| formula | symmetry | theory | result |
|---|---|---|---|
| Rb4SnO4 | P-43n, cubic | r2SCAN | unit cell volume (72 atoms) 1567 Å³ |
| PtCoGa | P-1, triclinic | PET-OMat-S (machine-learned potential) | unit cell volume (6 atoms) 81.96 Å³ |
| Fe3Te3O14 | P1, triclinic | r²SCAN+U | unit cell volume 218.8 Å³; number of atoms in the cell 20 |
| LaAu2SbAs | P4/nmm | r2SCAN | unit cell volume (10 atoms) 236.2 Å³ |